| Crystal | Symmetry | System | Theory | Remark | Result | measured |
|---|---|---|---|---|---|---|
| intermetallic Nb4Au | C2/m, #12 | - | MACE-MPA-0 (machine-learned potential) | - | lowest optical phonon at the zone centre (negative if imaginary) 66.63 cm⁻¹ | - |
| Sb-doped ZrSi(001)/Si(111) interface (Sb on Si site) | - | 1.95×10¹⁴ per cm² | HSE06 | the Fermi level reaches a band edge; an idealized interface; the same calculation in r2SCAN failed its lab check | shift of the electron barrier (doped less clean) -0.26 eV | - |
| intermetallic NiPt2 | I4/mmm, #139 | - | r2SCAN | - | colour CIELAB (L*) 87; colour CIELAB (b*) 3; colour CIELAB (C*) 3 | - |
| intermetallic Ta2Co3 | Fdd2, #43 | - | r2SCAN | - | unscreened plasma energy of free electrons 2.42 eV; least unscreened plasma energy over polarisations 2.14 eV; lowest plasmon 18.40 eV; plasmonic quality −ε1/ε2 at 633 nm 0.02; sunlight absorbed by an opaque piece 36 %; daylight through a 10 nm film 13 % | - |
| barium tin niobium oxide (Ba6SnNb4O18) | R-3m, #166 | - | r2SCAN | - | static permittivity 31.2 | - |
| BaCm2F8 | C2/m | - | r2SCAN | - | calculated band gap 4.80 eV | - |
| cesium strontium tantalum chloride (Cs2SrTa6Cl18) | R-3, #148 | - | r²SCAN+rVV10 | - | calculated band gap 1.53 eV | - |
| α-caesium lead chloride | - | - | BLYP | - | bulk modulus 19 GPa | bulk modulus 20.5 GPa (cubic perovskite, 323 K, adiabatic, from single-crystal constants, pulse ultrasonic elastic constants) |